Simulation summary

formula, symmetry, system, method, remark, result, experimental value
InTe, Fm-3m, -, "PET-OMAD, harmonic, on a structure that the potential relaxed and DFT didn't", -, TO phonon at Γ 88.4 cm⁻¹, -
monoclinic Rb2SrPbCl6, P2_1/c, -, r2SCAN+rVV10, -, electron mass (along b) 0.76 m_e; electron mass (at 17° from a) 1.6 m_e; electron mass (at 17° from the normal to the ab plane) 3.3 m_e, -
hexagonal Al3As2Sb, P6_3mc, -, r2SCAN, -, lowest optical phonon at the zone centre (negative if imaginary) 38.30 cm⁻¹; mean lattice thermal conductivity at 300 K 41.88 W/(m K); lattice thermal conductivity across the c axis at 300 K 49.60 W/(m K); lattice thermal conductivity along the c axis at 300 K 26.46 W/(m K); mean lattice thermal conductivity at 300 K with a single isotope of each element 42.57 W/(m K), -
trigonal AgTaTeO6, P-31c, -, r2SCAN with spin–orbit coupling, "The undoped crystal's own electrons and holes change the coefficient by 10 μV/K or more up to 10¹⁹ per cm³ at 900 K, and the second set's often at heavier doping and lower temperature too. Those values, of which some even have their sign reversed, hang on the gap, and on giving electrons and holes the same relaxation time. r2SCAN usually makes a gap too narrow. HSE06 gives these bands a gap of 2.26 eV", "undoped conductivity over relaxation time (a, 600 K) 0.00070 ×10¹⁸ per Ω m s; undoped conductivity over relaxation time (a, 900 K) 0.040 ×10¹⁸ per Ω m s; undoped conductivity over relaxation time (c, 600 K) 0.00013 ×10¹⁸ per Ω m s; undoped conductivity over relaxation time (c, 900 K) 0.0056 ×10¹⁸ per Ω m s", -
Ti7C6N, Immm, -, r2SCAN, -, bulk modulus 269 GPa, -
YAlO3, Pnma, -, HSE06, -, bulk modulus in HSE06 210 GPa; shear modulus in HSE06 125 GPa; Young's modulus in HSE06 314 GPa, bulk modulus = 200.4 GPa
trigonal Hf2Zr3N4, P-3m1, -, r2SCAN, -, energy of formation -1.75 eV per atom, -
Ni13Pd4PtIn6N4, P4/mmm, "(102) surface, no spin", r2SCAN, -, surface energy 1.47 J/m², -